First-principles data

Task: estimate the r2SCAN+rVV10 result for C6H8Cu2I2N2 (P-1, #2).
Answer: elastic constant (C45) 4.0 GPa, elastic constant (C46) 0.3 GPa and elastic constant (C56) 0.1 GPa